Calculated properties

compound & space group & method & result \\
\hline
Ca₂PbHf₃O₉ & P4/mmm, #123 & DFT (PBE) & unit cell volume 209.4 Å³; number of atoms in the cell 15 \\
TaCuTe5 & Cmcm & r2SCAN+rVV10 & unit cell volume (Z = 4) 773.4 Å³ \\
HgSbTe₂ & Amm2, #38 & DFT (PBEsol) & unit cell volume (8 atoms) 230.4 Å³ \\
Pt6In2SnSb & P-6m2 & GAM & unit cell volume 198.9 Å³; number of formula units Z 1 \\